Computed values

We ran optPBE-vdW on RbCdSbBr3Cl3 in P1 (remark: doubtful: it relaxed to a cell whose proportions differ from the given one's by over 8%) and found that its electron effective mass m* is 1.01 m_0. We ran TASK on Pb3CdS2Se2 in R3m (-2.25% biaxial strain in the (11-20) plane) and found that its electron effective mass m* is 0.27 m_0. When GaIn<sub>5</sub>As<sub>2</sub>P<sub>2</sub>Sb<sub>2</sub> in C2 is calculated with r2SCAN+rVV10 (remark: doubtful: the gap is so narrow that the bands may be inverted), the electron effective mass m* is 0.02 m_0. We ran r2SCAN+rVV10 on Sr<sub>3</sub>PoSe<sub>2</sub> in P-3m1 and found that its electron effective mass m* is 0.39 m_0.